r2SCAN meta-GGA gives Sc6N5 (scandium nitride) (space group C2/m) a number of interstitial electrons per formula unit of 0.67.